DFT results

We ran r²SCAN with hybrid band edges on amorphous Al0.5Si0.5O1.27N0.32 on 4H-SiC (remark: a learned potential made the glass; this method failed a lab check: barrier for electrons) and found that its conduction band offset (CBO, Al₀.₅Si₀.₅O₁.₂₇N₀.₃₂ relative to 4H-SiC) is 1.695 eV.
When a MgPd contact to AlGaN₂ (0001) is calculated with r²SCAN with HSE06 band edges (remark: this method failed its lab check), the n-type barrier height is 1.82 eV and the p-type barrier height is 2.37 eV.
We ran r²SCAN+rVV10 with HSE06 band edges on Ir (001) on a Sr-terminated SrHfO₃ (101) substrate and found that its n-type barrier height is 2.61 eV.
We ran r²SCAN with HSE06 band edges on Zr5Si3 on SiGe(001) and found that its n-type barrier height is 0.51 eV and its p-type barrier height is 0.52 eV.
When an Y₃Si₅ contact to Si (110), with Au segregation is calculated with r²SCAN with HSE06 band edges (remark: this method failed its lab check), the n-type barrier height is 0.51 eV and the p-type barrier height is 0.61 eV.
We ran r²SCAN+rVV10 with HSE06 band edges on the hexagonal Zr (0001)/cubic BeTe (110) interface (remark: this method failed a lab check: a barrier's change between two metals on one substrate) and found that its n-type barrier height is 0.968 eV and its p-type barrier height is 1.42 eV.
When P63/mmc Cd(10-11) on I-4 Cu2ZnGeTe4(100) is calculated with r²SCAN+rVV10 with HSE06 band edges (remark: this method failed a lab check: a barrier's change between two metals on one substrate), the n-type barrier height is 0.05 eV and the p-type barrier height is 0.34 eV.
We ran r²SCAN+rVV10 with HSE06 band edges on the hexagonal Os (101̄0)/hexagonal CdSe (101̄0) interface (remark: this method failed a lab check: a barrier's change between two metals on one substrate) and found that its n-type barrier height is -0.26 eV and its p-type barrier height is 1.72 eV.
When a NbRh contact to diamond (111) is calculated with r²SCAN with HSE06 band edges (remark: this method failed its lab check), the n-type barrier height is 4.23 eV and the p-type barrier height is 1.07 eV.
When Ta (110) on a TiO2-terminated SrTiO₃ (001) substrate is calculated with r²SCAN+rVV10 with HSE06 band edges, the n-type barrier height is 0.0743 eV.
We ran r²SCAN+rVV10 with HSE06 band edges on the cubic LuPd (100)/orthorhombic ZrO₂ (100) interface (remark: this method failed a lab check: a barrier's change between two metals on one substrate) and found that its n-type barrier height is 0.72 eV and its p-type barrier height is 4.78 eV.
We ran r²SCAN+rVV10 with HSE06 band edges on the cubic Ag (111)/rhombohedral YOF (0001) interface (remark: this method failed a lab check: a barrier's change between two metals on one substrate) and found that its n-type barrier height is 3.08 eV and its p-type barrier height is 3.58 eV.
When a Ti₂AlC contact to AlN (0001̄) is calculated with r²SCAN with HSE06 band edges (remark: this method failed its lab check), the n-type barrier height is 0.32 eV and the p-type barrier height is 5.29 eV.
We ran r²SCAN+rVV10 with HSE06 band edges on the cubic V₃Ge (100)/cubic AlSb (110) interface (remark: this method failed a lab check: a barrier's change between two metals on one substrate) and found that its n-type barrier height is 0.94 eV and its p-type barrier height is 0.61 eV.
We ran r²SCAN with HSE06 band edges on a La contact to InAlP₂ (001) (remark: this method failed a lab check: a barrier's change between two contacts on one III–V crystal; this method failed a lab check: a barrier's change between two nitrides or other such compounds on Si or Ge) and found that its n-type barrier height is 0.58 eV and its p-type barrier height is 1.65 eV.
We ran r²SCAN with HSE06 band edges on a Nb₆C₅ contact to Ge (111) (remark: this method failed its lab check) and found that its n-type barrier height is 0.40 eV and its p-type barrier height is 0.26 eV.
We ran r²SCAN with HSE06 band edges on a Hf contact to InAs (100) (remark: this method failed a lab check: a barrier's change between two contacts on one III–V crystal; this method failed a lab check: a barrier's change between two nitrides or other such compounds on Si or Ge) and found that its n-type barrier height is -0.45 eV and its p-type barrier height is 0.70 eV.
We ran r²SCAN+rVV10 with HSE06 band edges on the cubic V₃Si (111)/hexagonal GaN (0001)A interface (remark: this method failed a lab check: a barrier's change between two metals on one substrate) and found that its n-type barrier height is 1.08 eV and its p-type barrier height is 2.12 eV.
We ran r²SCAN+rVV10 with HSE06 band edges on Cu(001) on SrMoO4(112) (scheelite structure) and found that its n-type barrier height is 0.86 eV.
When the TaN (101̄0) (P6̄2m)/orthorhombic BaSi₂O₅ (100) interface is calculated with r²SCAN+rVV10 with HSE06 band edges (remark: this method failed a lab check: a barrier's change between two metals on one substrate), the n-type barrier height is 0.57 eV and the p-type barrier height is 6.11 eV.
When monolayer SnSe on RuO2(110) is calculated with r²SCAN+rVV10 with HSE06 band edges (remark: the sheet didn't stay whole; this method failed a lab check: a barrier's change between two contacts, against spectra), the n-type barrier height is 1.17 eV and the p-type barrier height is 0.374 eV.
When a TaNi₂ contact to c-BN (110) is calculated with r²SCAN with HSE06 band edges (remark: this method failed its lab check), the n-type barrier height is 3.14 eV and the p-type barrier height is 2.64 eV.
We ran r²SCAN+rVV10 with HSE06 band edges on the hexagonal PdTe (101̄0)/hexagonal LaSeF (101̄2) interface (remark: this method failed a lab check: a barrier's change between two metals on one substrate) and found that its n-type barrier height is 1.06 eV and its p-type barrier height is 1.39 eV.
When the monolayer ZrSe₃/Pt₃Sn (111) interface is calculated with r²SCAN+rVV10 with HSE06 band edges (remark: the sheet didn't stay whole; this method failed a lab check: a barrier's change between two contacts, against spectra), the n-type barrier height is 0.30 eV and the p-type barrier height is 0.924 eV.